Computed values

According to r²SCAN + SOC, FeCoAlGe in P4mm has a spin magnetisation of 0.09 T.